First-principles data

1. CuKNa2O2 in #107: MACE-MPA-0 (machine-learned potential) volume of the conventional unit cell 211.3 Å³, number of formula units Z 2
2. Au2ScSi2 in #139: r²SCAN volume of the conventional unit cell (10 atoms) 175.6 Å³, volume per atom 17.56 Å³
3. In2Ni in #140: PBEsol volume of the conventional unit cell 216.9 Å³, number of atoms in the cell 12, volume per atom 18.08 Å³
4. Gd2CH2 in #164: r²SCAN volume of the conventional unit cell (Z = 1) 72.85 Å³, volume per atom 14.57 Å³
5. Ge2Li8O7S in #6: SevenNet-0+D3(BJ) (machine-learned potential) volume of the conventional unit cell (Z = 1) 189.0 Å³
6. AgBr5Pb2 in #15: r²SCAN+rVV10 volume of the conventional unit cell (Z = 4) 924.5 Å³
7. AsF5N2 in #1: r²SCAN+rVV10 volume of the conventional unit cell (Z = 1) 130.5 Å³
8. BrCr2ITe2 in #25: r²SCAN+rVV10 volume of the conventional unit cell 169.4 Å³, number of formula units Z 1, volume per atom 28.23 Å³
9. Ni2SiTa3 in #227: PBE volume of the conventional unit cell 1397 Å³, number of formula units Z 16
10. HP1-S2Si in #14: vdW-DF-C09 volume of the conventional unit cell (Z = 4) 264.4 Å³, volume per atom 22.03 Å³
11. AgAuSr in #12: SevenNet-l3i5 (machine-learned potential) volume of the conventional unit cell (12 atoms) 311.8 Å³
12. LaCH in #12: r²SCAN volume of the conventional unit cell 195.4 Å³, number of formula units Z 4, volume per atom 16.28 Å³
13. K4NiPtSe4 in #8: PBEsol volume of the conventional unit cell (20 atoms) 532.2 Å³
14. Al4As5Ga2N in #156: PBE volume of the conventional unit cell 260.4 Å³, number of atoms in the cell 12
15. AcNb3O9 in #33: r²SCAN volume of the conventional unit cell 650.0 Å³, number of formula units Z 4
16. F5SrTi in #15: LDA volume of the conventional unit cell (28 atoms) 429.0 Å³
17. OS2Sc6Se6 in #44: r²SCAN volume of the conventional unit cell (Z = 2) 933.2 Å³
18. ReMoO6 in Pmm2: WC volume of the conventional unit cell 108.3 Å³, number of atoms in the cell 8
19. Nb2ScTa6 in #164: PBEsol volume of the conventional unit cell 162.3 Å³, number of formula units Z 1
20. As4Ba2La3 in #193: r²SCAN volume of the conventional unit cell 570.6 Å³, number of formula units Z 2
21. Ba2O in #129: HSE06 volume of the conventional unit cell 250.7 Å³, number of atoms in the cell 6
22. Pb2SiGe3 in P3m1: PBE volume of the conventional unit cell (6 atoms) 175.9 Å³, volume per atom 29.32 Å³
23. HfNb2Si6 in #21: PET-OMAD-S (machine-learned potential) volume of the conventional unit cell 267.1 Å³, number of atoms in the cell 18
24. Ge5SeTe4 in I4/mmm: r²SCAN volume of the conventional unit cell (20 atoms) 514.9 Å³
25. La6O10 in #2: r²SCAN volume of the conventional unit cell 269.8 Å³, number of formula units Z 1, volume per atom 16.86 Å³
26. CaCsPS4 in #4: PBE volume of the conventional unit cell (14 atoms) 402.5 Å³, volume per atom 28.75 Å³
27. Ir2NbO8V in #6: PBEsol volume of the conventional unit cell (12 atoms) 128.2 Å³
28. Al5TiW2 in #123: optB88-vdW volume of the conventional unit cell (8 atoms) 123.0 Å³
29. CaGa3O7Sm in #35: r²SCAN volume of the conventional unit cell 645.6 Å³, number of formula units Z 4
30. ReV in #221: r²SCAN volume of the conventional unit cell 27.58 Å³, number of atoms in the cell 2
31. Cr2F4MnO2 in #136: r²SCAN+U volume of the conventional unit cell (Z = 2) 202.7 Å³
32. MnRuSi in #62: r²SCAN volume of the conventional unit cell 168.1 Å³, number of formula units Z 4